Crystal, Space group, Case, Theory, Remark, Result
Sc2YSb, Cmcm, -, r2SCAN+rVV10, "metallic, and in good metals electrons carry most of the heat", bulk-to-shear modulus ratio 1.70; longitudinal acoustic velocity 4.99 km s⁻¹; vt 2.87 km s⁻¹; mean acoustic wave velocity 3.18 km s⁻¹; Debye temperature (ΘD) 320 K; minimum lattice thermal conductivity κ_min 0.68 W m⁻¹ K⁻¹
C28H20N6, P-1, -, HSE06, -, computed energy gap 2.5 eV
Be2Si2As3P, C2, "O_{As}, site 2a at 0 0.24 0, in the growth that favours it most", r2SCAN with HSE06 band edges, -, formation energy ΔEf with the Fermi level at the center of the bandgap 3.29 eV
GaTaPt2, P6_3/mmc, -, r2SCAN, -, "ħω_p (intraband, unscreened) 2.80 eV; smallest principal Drude plasma energy ħω_p 2.37 eV; lowest plasmon frequency 14.97 eV; opaque-surface solar absorptance α_sol 53 %; daylight transmission at 10 nm thickness 23 %; width of the photon-energy range with hyperbolic dispersion 0.00 eV"